When LaMgPt4Ga2 [R-3m] is calculated with r²SCAN, the formation energy relative to the convex hull is 66 meV per atom, the cohesive energy per atom is 5.18 eV per atom, the density of states at the Fermi level is 0.36 per eV per atom, the γ_band is 6.88 mJ/(mol K²), the density is 12.54 g cm⁻³ and the energy of formation including the spin-orbit interaction is -0.885 eV per atom.

We ran r2SCAN+rVV10 on InGeSe [R-3m] and found that its entropy of lattice vibrations at 50 K is 17.4 J/(mol K), its entropy of lattice vibrations at 100 K is 44.4 J/(mol K), its entropy of lattice vibrations at 200 K is 85.5 J/(mol K), its entropy of lattice vibrations at 298 K is 113.1 J/(mol K), its entropy of lattice vibrations at 600 K is 164.1 J/(mol K) and its entropy of lattice vibrations at 1000 K is 201.9 J/(mol K).

When Ti2Cu4Zn [Immm] is calculated with r²SCAN, the formation energy relative to the convex hull is 81 meV per atom, the cohesive energy per atom is 3.86 eV per atom, the density of states at the Fermi level is 0.56 per eV per atom, the γ_band is 9.17 mJ/(mol K²) and the density is 7.49 g cm⁻³.

We ran r2SCAN+rVV10 on ZrI2Br [Ama2] and found that its formation energy relative to the convex hull is 10 meV per atom, its cohesive energy per atom is 3.85 eV per atom, its density of states at the Fermi level is 0.14 per eV per atom, its γ_band is 1.28 mJ/(mol K²), its density is 4.90 g cm⁻³ and its energy of formation including the spin-orbit interaction is -1.248 eV per atom.

When Ho2Rh3Sn5 [Cmc21] is calculated with r²SCAN (remark: 4f levels left out), the formation energy relative to the convex hull is 0.0 meV per atom, the density of states at the Fermi level is 0.39 per eV per atom, the γ_band is 9.2 mJ/(mol K²), the density is 9.83 g cm⁻³ and the energy of formation including the spin-orbit interaction is -0.747 eV per atom.

Experimentally, NaNO3 (R-3c) has a standard entropy of 116.3 J/(mol K) (II). When calcite-type sodium nitrate (NaNO3) is calculated with r²SCAN, the entropy of lattice vibrations at 50 K is 11.0 J/(mol K), the entropy of lattice vibrations at 100 K is 36.5 J/(mol K), the entropy of lattice vibrations at 200 K is 78.0 J/(mol K), the entropy of lattice vibrations at 298 K is 108.5 J/(mol K), the entropy of lattice vibrations at 600 K is 174.0 J/(mol K) and the entropy of lattice vibrations at 1000 K is 230.5 J/(mol K).

We ran r²SCAN on SiGe [I212121] and found that its lowest optical phonon frequency at Γ (imaginary shown as negative) is 106.8 cm⁻¹, its average linear thermal expansion coefficient at 300 K is 4.034 ppm/°C, its thermodynamic Grüneisen parameter γth at 300 K is 0.616, its Cp at 300 K is 42.88 J/(mol K) and its third-law entropy at 298.15 K is 49.56 J/(mol K).

When Ni4SeO3 [I-42m] is calculated with PBEsol+DMFT, the γ is 60.544 mJ/(mol K²).

We ran r2SCAN+rVV10 on AgSb2F12 (silver(II) hexafluoroantimonate) [P-1] and found that its constant-volume heat capacity (Cv, 50 K) is 80 J/(mol K), its constant-volume heat capacity (Cv, 100 K) is 164 J/(mol K), its constant-volume heat capacity (Cv, 200 K) is 258 J/(mol K), its constant-volume heat capacity (Cv, 298 K) is 304 J/(mol K), its constant-volume heat capacity (Cv, 600 K) is 352 J/(mol K) and its constant-volume heat capacity (Cv, 1000 K) is 366 J/(mol K).

When Ta2AgPdAl2 [C2/m] (with the lattice vectors of Ta2CuPdAl2) is calculated with PBEsol+DMFT, the γ is 8.814 mJ/(mol K²).

When PdCuSb2 [P-3m1] is calculated with r²SCAN, the formation energy relative to the convex hull is 45 meV per atom, the cohesive energy per atom is 3.48 eV per atom, the density of states at the Fermi level is 0.40 per eV per atom, the γ_band is 3.76 mJ/(mol K²), the density is 8.57 g cm⁻³ and the energy of formation including the spin-orbit interaction is -0.209 eV per atom.

When FeCo4Ga5 [P4/mmm] is calculated with PBEsol+DMFT, the γ is 16.35 mJ/(mol K²).

When Co3Ni [I4/mmm] is calculated with PBEsol+DMFT, the γ is 66.64 mJ/(mol K²).

In the lab, CaFe2O4 (Pnma) shows a standard entropy of 34.74 cal/(mol K) (298 K). When CaFe2O4 [Cmcm] is calculated with a learned potential, harmonic, on a structure that the potential relaxed and DFT didn't, the first phononic band gap edge ratio from a machine-learned interatomic potential (upper/lower, 1 when there is no gap) is 1, the zero-point vibrational energy (ZPVE) from a machine-learning interatomic potential is 64.2 meV per atom and the harmonic lattice entropy at 298 K from ML force field phonons is 125.3 J/(mol K).

We ran PBEsol+DMFT on MnCrP2 [P63/mmc] and found that its γ is 13.688 mJ/(mol K²).

We ran r²SCAN on CrRhPt4 [Fddd] and found that its formation energy relative to the convex hull is 25 meV per atom, its cohesive energy per atom is 5.48 eV per atom, its density of states at the Fermi level is 1.38 per eV per atom, its γ_band is 19.50 mJ/(mol K²), its density is 17.57 g cm⁻³ and its energy of formation including the spin-orbit interaction is -0.203 eV per atom.